{"compound": "Bi3Te2Se2", "space_group": "C2/m", "method": "r²SCAN+rVV10", "ratio of absorption cross-section to particle volume for a small sphere suspended in water at wavelengths of 400 to 700 nm [μm²/μm³]": 8.0, "ratio of absorption cross-section to particle volume for a small sphere suspended in water at wavelengths of 700 to 1350 nm [μm²/μm³]": 4.9}
{"compound": "Fe6Zn2C", "space_group": "P4/mmm", "method": "r2SCAN meta-GGA", "R(450 nm) [%]": 49, "R(550 nm) [%]": 52, "R(633 nm) [%]": 60, "R(650 nm) [%]": 61}
{"compound": "Sn6SiO8", "space_group": "F-43m", "system": "substitutional bismuth impurity at the tin site, 16.7% Bi-doped", "method": "DD-r²SCANH", "calculated HOMO-LUMO gap [eV]": 1.031, "M_tot per cell [Bohr magnetons]": 0.999, "maximum site-projected spin moment [Bohr magnetons]": 0.368}
{"compound": "inverse spinel nickel ferrite", "space_group": "Imma", "system": "300 K", "method": "r²SCAN+U", "median phonon mean free path for heat conduction [nm]": 180, "median group velocity of heat-carrying phonons [km s⁻¹]": 3.9, "median heat-carrier lifetime [ps]": 36}
{"compound": "β-lithium aluminum hydride", "method": "r²SCAN + spin-orbit coupling", "SOC-induced valence-band spin splitting [meV]": 0.00, "linear-in-k valence-band spin-splitting parameter [eV Å]": 0.00, "SOC-induced conduction-band spin splitting [meV]": 0.00, "spin-splitting coefficient α for conduction electrons [eV Å]": 0.00}
{"compound": "Bi3InSn2Se8", "space_group": "C2/m", "system": "Zr on Bi's site, site 2a at 0 0 0, in the growth that favours it most", "method": "r²SCAN+rVV10 with HSE06 band edges", "formation energy (charge +1, Fermi level at VBM) [eV]": -0.06, "formation energy (charge 0, Fermi level at VBM) [eV]": 0.59}
{"compound": "Rb3ErP2O8(01-11) surface", "space_group": "P-3m1", "system": "terminated by a half-occupied layer of Rb over O, from the bulk band edges", "method": "r2SCAN meta-GGA", "remark": "4f levels left out", "surface electron affinity [eV]": -0.41}
{"compound": "Ag5(AsO4)Se", "space_group": "P4/nmm", "method": "HSE06 hybrid DFT", "calculated energy band gap [eV]": 1.11}
{"compound": "Ba2AuO2Br", "space_group": "R-3m", "method": "r²SCAN+D3(BJ)-ATM", "calculated direct band gap [eV]": 2.580}
{"compound": "Ag2PtBr5", "space_group": "Cmcm", "method": "r²SCAN+rVV10", "bare conduction-electron plasma energy E_p [eV]": 2.69, "unscreened plasma energy (minimum over polarisation directions) [eV]": 0.18, "lowest plasmon energy [eV]": 2.33, "onset of interband transitions [eV]": 1.32, "width of the transparent window on the high-energy side of the plasmon [eV]": 1.24, "solar absorptance α_s (opaque) [%]": 67}
{"compound": "junction between GaP0.5625As0.4375 and Al0.75Ga0.25P0.875Sb0.125, pseudomorphic on In0.5Ga0.5P(001)", "method": "HSE06 + spin-orbit coupling", "CBO (second layer − the first layer) [eV]": -0.349, "VBO (first layer − the second layer) [eV]": 0.264, "calculated bandgap of the first layer [eV]": 1.685, "calculated bandgap of the second layer [eV]": 1.600}
{"compound": "MnCo4S8", "space_group": "C2/m", "method": "r2SCAN meta-GGA", "stiffness coefficient c44 [GPa]": 63.7, "stiffness coefficient c55 [GPa]": 39.8, "stiffness coefficient c66 [GPa]": 38.2, "stiffness coefficient c15 [GPa]": -1.7, "stiffness coefficient c25 [GPa]": -4.0, "stiffness coefficient c35 [GPa]": 9.0}
{"compound": "Pt4MoHf", "space_group": "Pmmm", "method": "HSE06 hybrid DFT", "formation energy [eV per atom]": -0.76}
{"compound": "Si7C7H4", "space_group": "Amm2", "method": "HSE06 hybrid DFT", "calculated energy band gap [eV]": 2.68}
{"compound": "C12H9Br2IN2Zn", "space_group": "P-1", "method": "r²SCAN+rVV10", "EFG V_zz (Zn) [×10²¹ V/m²]": 3.95, "Zn-site field-gradient asymmetry parameter": 0.95, "absolute value of the nuclear quadrupole coupling constant of zinc [MHz]": 11.7, "highest Zn NQR frequency [MHz]": 3.11, "EFG V_zz (I) [×10²¹ V/m²]": 109, "I-site field-gradient asymmetry parameter": 0.10}
{"compound": "CuPtCo", "space_group": "Pmmn", "method": "HSE06 hybrid DFT", "calculated energy band gap [eV]": 0.00}
{"compound": "LaZnAl11O19", "space_group": "P63mc", "method": "r2SCAN meta-GGA", "remark": "signs depend on the cell's orientation", "piezoelectric constant e15 [C/m2]": 0.05, "piezoelectric constant e31 [C/m2]": 0.02, "piezoelectric constant e33 [C/m2]": -0.53}
{"compound": "TiSn2O4", "space_group": "P4_2/mbc", "system": "substitutional platinum impurity at the tin site, sublattice concentration 1/8", "method": "r2SCAN meta-GGA", "a [Å]": 8.670, "cell parameter along the c axis [Å]": 5.901, "avg. dopant–NN distance (3 neighbors) [Å]": 1.973, "atomic volume change ΔΩ/Ω_0 [%]": 2.648}
{"compound": "Zn2K2Si8O19", "space_group": "C2", "method": "r2SCAN meta-GGA", "average vibrational frequency of the potassium atoms [cm^-1]": 118, "average vibrational frequency of the zinc atoms [cm^-1]": 191, "average vibrational frequency of the silicon atoms [cm^-1]": 604, "average vibrational frequency of the oxygen atoms [cm^-1]": 518}
{"compound": "junction between Ge and Ge0.1875Si0.8125, pseudomorphic on Si0.25Ge0.75(001)", "method": "HSE06 + spin-orbit coupling", "CBO (second layer − the first layer) [eV]": -0.581, "VBO (first layer − the second layer) [eV]": 0.562, "calculated bandgap of the first layer [eV]": 0.704, "calculated bandgap of the second layer [eV]": 0.684}
{"compound": "AlBeZnCuTe4", "space_group": "I-4", "method": "r2SCAN meta-GGA", "magnetization M [μ_B/atom]": 0.00}
{"compound": "monoclinic Co2NiSe4", "method": "r2SCAN meta-GGA", "crystallographic density D_x [g/cm³]": 7.00, "formation energy with respect to competing phases [meV atom⁻¹]": 53, "cohesive energy [eV per atom]": 3.77, "density of states at the Fermi level [per eV per atom]": 0.33}
{"compound": "LaYBiAs", "space_group": "R3m", "method": "r²SCAN+rVV10", "K_0 [GPa]": 66}
{"compound": "HgCuAgSiTe4", "space_group": "I-4", "method": "DFT (PBEsol)", "formation energy [eV per atom]": -0.07}